DFT results

We ran r²SCAN+rVV10 on Ca4PtBiO in I4mm and found that its unscreened plasma energy of free electrons is 2.34 eV, its least unscreened plasma energy over polarisations is 0.97 eV, its lowest plasmon is 9.02 eV, its sunlight absorbed by an opaque piece is 68 %, its daylight through a 10 nm film is 42 % and its width of hyperbolic range is 0.33 eV.
We ran r²SCAN on IrPtGa4 in I4_1/amd and found that its unscreened plasma energy of free electrons is 6.51 eV, its lowest plasmon is 15.21 eV, its plasmonic quality −ε1/ε2 at 633 nm is 2.1, its sunlight absorbed by an opaque piece is 26 %, its daylight through a 10 nm film is 49 % and its width of hyperbolic range is 0.00 eV.